DFT results

HSE06+D3 gives orthorhombic LuSi (Cmcm) a conventional cell volume of 153.4 Å³ and a number of atoms in the cell of 8.
PBEsol predicts that monoclinic ordered Ge₀.₆₂₅Si₀.₃₇₅ (Pm) has a unit cell volume (8 atoms) of 172.7 Å³ and a volume per atom of 21.59 Å³.